{"compound": "Y4Pd4SiBi", "space_group": "P4/m, no. 83", "method": "DFT-PBE", "cell volume [Å³]": 219.8, "number of formula units Z": 1, "volume per atom [Å³]": 21.98}
{"compound": "NaLi5Sb2", "space_group": "P3m1", "method": "BLYP+D3(BJ)", "unit-cell volume [Å³]": 149.1, "number of formula units Z": 1, "volume per atom [Å³]": 18.64}
{"compound": "Th3Cu4Ge4", "space_group": "Immm", "method": "DFT-r2SCAN", "conventional cell volume [Å³]": 419.5, "number of atoms in the cell": 22}
{"compound": "(NH4)2InF5", "space_group": "C2/c", "method": "r2SCAN+rVV10", "unit cell volume [Å³]": 590.7, "number of formula units Z": 4}
{"compound": "Cs2PdI5", "space_group": "P4/mmm", "method": "DFT-r2SCAN", "volume of the unit cell (16 atoms) [Å³]": 747.7}
{"compound": "Ga7P2AsSb4", "space_group": "R3m", "method": "PET-OMAD-S (machine-learned potential)", "volume of the conventional unit cell (hexagonal axes) [Å³]": 1055, "number of formula units Z": 3}
{"compound": "body-centered tetragonal Ga", "method": "r2SCAN+rVV10", "cell volume V [Å³]": 35.12, "number of atoms in the cell": 2, "volume per atom [Å³]": 17.56}
{"compound": "InGa4AlAs6", "space_group": "Pmm2, no. 25", "method": "PET-MAD-S 1.6 (machine-learned potential)", "conventional cell volume [Å³]": 284.7, "number of atoms in the cell": 12}